With HISS, we obtain for hexagonal GaRhZr (P-6m2, hexagonal) a volume of the unit cell of 49.96 Å³ and a number of atoms in the cell of 3.

With r2SCAN, we obtain for monoclinic ordered Hf<sub>0.5</sub>Ti<sub>0.5</sub>O<sub>2</sub> (Pc, monoclinic) a volume of the unit cell (12 atoms) of 129.1 Å³ and a volume per atom of 10.76 Å³.

With r2SCANh, we obtain for post-perovskite CaIrO<sub>3</sub> a volume of the unit cell of 224.6 Å³ and a number of formula units Z of 4.

With PBE, we obtain for In2CO (P-6m2) a volume of the unit cell of 63.13 Å³, a number of formula units Z of 1 and a volume per atom of 15.78 Å³.

With optB86b-vdW, we obtain for hexagonal BN a volume of the unit cell of 35.60 Å³ and a number of atoms in the cell of 4.

Calculations on orthorhombic H<sub>5</sub>KNaRh (Pmm2, orthorhombic) with r2SCAN yield a volume of the unit cell (Z = 1) of 104.9 Å³ and a volume per atom of 13.11 Å³.

With r2SCAN+rVV10, we obtain for orthorhombic AgRb<sub>2</sub>S<sub>4</sub>V (Fddd, orthorhombic) a volume of the unit cell of 1756 Å³ and a number of atoms in the cell of 64.

Calculations on rhombohedral CoPd<sub>3</sub> (R-3m, rhombohedral) with SevenNet-0 (machine-learned potential) yield a volume of the unit cell (hexagonal axes) of 175.5 Å³ and a number of atoms in the cell of 12.

With HSE06, we obtain for rhombohedral BiCl<sub>6</sub>Na (R-3m, rhombohedral) a volume of the unit cell (hexagonal axes) of 825.6 Å³ and a number of atoms in the cell of 24.

Calculations on trigonal Al<sub>2</sub>S<sub>5</sub>Zn<sub>2</sub> (P3m1, trigonal) with r2SCAN+rVV10 yield a volume of the unit cell of 171.8 Å³, a number of atoms in the cell of 9 and a volume per atom of 19.09 Å³.

Calculations on LaNiAs2 (P4/nmm) with r2SCAN yield a volume of the unit cell of 163.7 Å³ and a number of formula units Z of 2.

With vdW-DF3-opt1, we obtain for SbAs3O4F4 (P1) a volume of the unit cell (Z = 1) of 191.7 Å³.

Calculations on orthorhombic Mg<sub>2</sub>Zn<sub>4</sub>Zr (Immm, orthorhombic) with r2SCAN yield a volume of the unit cell of 243.7 Å³, a number of formula units Z of 2 and a volume per atom of 17.41 Å³.

Calculations on InAlSb2 (P-4m2) with PBE yield a volume of the unit cell of 132.5 Å³ and a number of formula units Z of 1.

Calculations on orthorhombic InLaN<sub>2</sub> (Pmc2<sub>1</sub>, orthorhombic) with HSE06 yield a volume of the unit cell of 147.0 Å³, a number of atoms in the cell of 8 and a volume per atom of 18.37 Å³.

With r2SCAN+U, we obtain for monoclinic Ba<sub>2</sub>Fe<sub>2</sub>GeO<sub>7</sub> (P2<sub>1</sub>, monoclinic) a volume of the unit cell of 392.6 Å³, a number of formula units Z of 2 and a volume per atom of 16.36 Å³.